Calculated properties

compound  space group  system  functional  result
tetragonal WO3  P4/ncc, #130  under uniaxial strain of +1.5% in the [110] direction  GGA-PBEsol  lowest zone-center optical phonon frequency (negative if imaginary) -195.6 1/cm
GaPd3Ca2  R-3m, #166  -  SevenNet-0 (machine-learned potential)  lowest zone-center optical phonon frequency (negative if imaginary) 69.64 1/cm
Zn4SeS3Br4  P1, #1  -  GGA-PBEsol  lowest zone-center optical phonon frequency (negative if imaginary) 37.67 1/cm; one-third of the trace of the high-frequency dielectric tensor 5.420; zero-frequency electronic refractive index (directional average) 2.328
SrRuTeO6  P312  -  MACE-MPA-0+D3(BJ) (machine-learned potential)  lowest zone-center optical phonon frequency (negative if imaginary) 120.2 1/cm